First-principles data

[r²SCAN] TaHf₃C₄ (Pm3̄m): cell volume V (Z = 1) = 96.61 Å³